Simulation summary

Formula, Symmetry, Method, Remark, Result
Mo2Ca2Sr3BaO12, No. 115, PET-OMAD-S (machine-learned potential), -, unit-cell volume 280.6 Å³; number of formula units Z 1
Hf2RuPt, Cmcm, r2SCAN, -, unit cell volume (16 atoms) 286.2 Å³
iodine(III) fluoride, No. 36, rev-vdW-DF2, doubtful, cell volume (16 atoms) 285.1 Å³
AuCuNi8, No. 12, PET-OMat-S (machine-learned potential), -, volume of the conventional unit cell 232.4 Å³; number of atoms in the cell 20